Computed values

Crystal	Symmetry	Method	Result
HfPdCdAl	F-43m	SCAN	cell volume V 276.4 Å³; number of atoms in the cell 16
CaAu2Sn2	C2/m	r2SCAN+D3(BJ)	cell volume V 239.6 Å³; number of formula units Z 2
Ru4AlSn3	Im-3m	r2SCAN	cell volume V 250.6 Å³; number of formula units Z 2
V7Pd9	I4/mmm	PBEsol	cell volume V (Z = 2) 439.6 Å³; volume per atom 13.74 Å³
ordered Sn0.5Ge0.25Si0.25O2	No. 82	r2SCAN	cell volume V 241.8 Å³; number of atoms in the cell 24
ordered Ga0.25In0.75P0.25As0.75	No. 25	HSE06	cell volume V 210.2 Å³; number of atoms in the cell 8
Mg2Sr5Ba5	No. 12	r2SCAN	cell volume V 1292 Å³; number of formula units Z 2; volume per atom 53.84 Å³
Sc3TiMnP5	P4/nmm	r2SCAN+rVV10	cell volume V 357.8 Å³; number of formula units Z 2; volume per atom 17.89 Å³
TaAs2	No. 2	SCAN+rVV10	cell volume V 105.9 Å³; number of formula units Z 2; volume per atom 17.65 Å³
InAuTe2	No. 156	r2SCAN+rVV10	cell volume V 129.5 Å³; number of formula units Z 1
CdNa2SiSeTe3	No. 8	r2SCAN+rVV10+SOC	cell volume V 485.1 Å³; number of formula units Z 2
CrLaSb3	No. 57	PBE	cell volume V (20 atoms) 519.0 Å³; volume per atom 25.95 Å³